{"compound": "TlAgCaF6", "space_group": "P4_2nm", "method": "HSE06", "calculated band gap [eV]": 2.6}
{"compound": "LaLiSTe", "space_group": "R-3m", "system": "-0.75% biaxial strain in the (10-10) plane", "method": "HSE06", "mean atomic volume [A^3/atom]": 27}
{"compound": "KTl2NpF8", "space_group": "I-4m2", "method": "r²SCAN+U", "energy above the convex hull [meV atom⁻¹]": 78, "density [g cm⁻³]": 6.33}
{"compound": "ZnAu2Al", "space_group": "P4/mmm", "system": "on the lattice of MgAu2Al", "method": "PBEsol", "DOS near EF (about ±0.2 eV) [states/eV per atom]": 0.269, "mean Fermi velocity ⟨vF⟩ [10⁵ m/s]": 11.83, "free-carrier plasma energy averaged over all directions [eV]": 8.182, "in-plane Drude plasma frequency [eV]": 8.110, "c-axis Drude plasma frequency [eV]": 8.326, "direction-averaged resistivity scaling figure of merit (ρ0λ) [10⁻¹⁶ Ω m²]": 9.706}
{"compound": "Cu2GeSeS2", "space_group": "Cc", "method": "r²SCANh", "calculated Eg^dir [eV]": 0.844}
{"compound": "MgPdAl", "space_group": "Pbcm", "method": "r2SCAN", "unscreened free-carrier plasma energy ħω_p [eV]": 5.02, "minimum Drude plasma frequency over polarization directions [eV]": 3.77, "lowest plasmon energy [eV]": 15.60, "plasmonic quality factor −ε1/ε2 at 633 nm": 0.62, "solar absorptivity of the opaque material [%]": 31, "visible light transmittance of a 10 nm film [%]": 28}
{"compound": "wurtzite beryllium monoxide", "system": "migration of the lithium interstitial, singly positive", "method": "HSE06", "energy barrier for migration within the (0 0 1) plane [eV]": 1.32}
{"compound": "K3WS4", "space_group": "I-43m", "method": "r2SCAN", "DOS near EF (about ±0.2 eV) [states/eV per atom]": 0.690}
{"compound": "SrMgCu", "space_group": "C2/m", "method": "r2SCAN", "electric field gradient Vzz at Sr [×10²¹ V/m²]": -3.26, "Sr quadrupolar asymmetry parameter ηQ": 0.33, "magnitude of e²qQ/h at the Sr site [MHz]": 24.1, "highest nuclear quadrupole resonance frequency of strontium [MHz]": 3.98, "electric field gradient Vzz at Mg [×10²¹ V/m²]": 1.20, "Mg quadrupolar asymmetry parameter ηQ": 0.80}
{"compound": "Ag2Cr2O7 (disilver dichromate)", "space_group": "C2/m", "system": "vanadium substituting for chromium, 1 in 6", "method": "PBEsol", "remark": "doubtful", "cell spin magnetic moment [Bohr magnetons]": 0.235, "maximum local spin moment [Bohr magnetons]": 0.031}
{"compound": "Ru(0001)/1L-GaS contact", "method": "r²SCAN+rVV10", "unrelaxed work of separation W_sep [J/m²]": 1.29, "vertical distance between the monolayer and the surface [Å]": 2.24, "contact work function [eV]": 5.15, "change in vacuum level upon adsorption of the 2D material [eV]": -0.695}
{"compound": "YTi2Nb", "space_group": "P4/mmm", "method": "r2SCAN", "imaginary part of the interband dielectric function at 3 eV": 16, "imaginary part of the interband dielectric function at 5 eV": 7.6}
{"compound": "Ti4In2C", "space_group": "I41/amd", "method": "r2SCAN", "C 2p orbital occupancy per atom": 3.4, "EF-referenced center of mass of the occupied C 2p partial DOS [eV]": -3.75}
{"compound": "Ti4TaN5", "space_group": "I4/m", "system": "(001) surface plane", "method": "r2SCAN", "E_vac − EF [eV]": 2.8}
{"compound": "Sr3LiIn2", "space_group": "P2/m", "method": "r2SCAN", "unit-cell parameter a [Å]": 5.771, "cell parameter along the b axis [Å]": 4.092, "c-axis lattice parameter [Å]": 9.208, "density [g cm⁻³]": 4.016, "⟨dNN⟩ [Å]": 3.506, "average distance d_avg from Li to the 14 nearest atoms [Å]": 3.788}
{"compound": "Pd9InSb2", "space_group": "P4/mmm", "method": "r2SCAN", "electronic DOS at the Fermi energy [per eV per atom]": 0.33}
{"compound": "Sr2MgPt2Al", "space_group": "Ibam", "method": "r2SCAN", "real part of the relative permittivity at 633 nm": -11, "imaginary dielectric function ε2(633 nm)": 18}
{"compound": "Th2Cu4GaSi3", "space_group": "P-4m2", "method": "r2SCAN", "unscreened free-carrier plasma energy ħω_p [eV]": 3.63, "minimum Drude plasma frequency over polarization directions [eV]": 2.68, "lowest plasmon energy [eV]": 15.52, "solar absorptivity of the opaque material [%]": 44, "visible light transmittance of a 10 nm film [%]": 20, "spectral width of the indefinite-permittivity range [eV]": 0.00}
{"compound": "ordered Ba0.5Ca0.5Bi2O4", "space_group": "R3m", "method": "r2SCAN", "average electron effective mass [m0]": 0.73}
{"compound": "Ta3B2", "space_group": "P4/mbm", "method": "r2SCAN", "plasma frequency [eV]": 4.74, "rms band velocity at the Fermi level [×10⁵ m/s]": 6.65, "electrical resistivity times electron MFP [×10⁻¹⁶ Ω m²]": 15.3, "lowest plasma frequency ωp [eV]": 4.32, "ħω_p (max) [eV]": 5.49, "electrical resistivity times electron mean free path (ρ·λ) for transport along the best axis [×10⁻¹⁶ Ω m²]": 11.8}
{"compound": "MgZrIrGa", "space_group": "F-43m", "method": "RPA@r²SCAN", "formation energy from the elements [eV atom⁻¹]": -0.6}
{"compound": "Au3Cu", "space_group": "I4/mmm", "method": "optB88-vdW", "DOS near EF (about ±0.2 eV) [states/eV per atom]": 0.289, "mean Fermi velocity ⟨vF⟩ [10⁵ m/s]": 11.25}
{"compound": "Ba3SnO5", "space_group": "I4/mcm", "method": "r2SCAN", "energy above the convex hull [meV atom⁻¹]": 111, "cohesive energy Ec [eV atom⁻¹]": 5.15, "density [g cm⁻³]": 6.10, "ΔEf with SOC [eV atom⁻¹]": -2.532}
{"compound": "W3O7F", "space_group": "Cmmm", "method": "r²SCAN+U", "C44 [GPa]": 65.2, "C55 [GPa]": 68.1, "C66 [GPa]": 143}
{"compound": "Ga2SeS2", "space_group": "Cc", "system": "at 300 K", "method": "r2SCAN", "50% thermal conductivity accumulation frequency at 100 nm grain size [1/cm]": 53, "90% thermal conductivity accumulation frequency at 100 nm grain size [1/cm]": 100}
{"compound": "La2Ni3Ge", "space_group": "P-6m2", "system": "(11-20) surface plane, 4.1 Å film", "method": "r2SCAN", "surface energy [J/m²]": 1.3}
{"compound": "Sr6Te5Se", "space_group": "C2/m", "method": "r²SCAN+rVV10 shifted to the HSE06 gap", "RI (long-wavelength limit)": 2.31, "electronic contribution to the dielectric constant": 5.32, "refractive index at 589 nm": 2.46, "Δn(λ → ∞)": 0.001, "birefringence (λ = 589 nm)": 0.001, "direct absorption onset at α = 1 μm⁻¹ [eV]": 3.20}
{"compound": "Y8Pt3PSe4", "space_group": "R-3m", "system": "neutral Pt interstitial, 32-atom cell", "method": "PBEsol", "DOS near EF (about ±0.4 eV) [states/eV per atom]": 0.573}
{"compound": "FeTeSe", "space_group": "Pmn2_1", "method": "r2SCAN", "calculated fundamental gap including spin–orbit effects [eV]": 0.00}
{"compound": "Au3Ag2", "space_group": "C2/m", "system": "-1.2% biaxial strain in the (001) plane", "method": "EAM (force field)", "minimum optical phonon frequency ω_min at the Γ point (imaginary modes negative) [1/cm]": 60.85}
{"compound": "Ti7MnAl24", "space_group": "Pm-3m", "method": "PBEsol+DMFT at 600 K with a fixed double counting", "magnetic-ion contribution to the states at the poorer edge of the DMFT gap (0 if there is no gap or a wide band sets it) [%]": 0.00}
{"compound": "ordered Cs0.6Li0.4Br", "space_group": "Imm2", "method": "r²SCAN+rVV10", "NN Li–Br separation [Å]": 2.48, "NN Cs–Br separation [Å]": 3.63}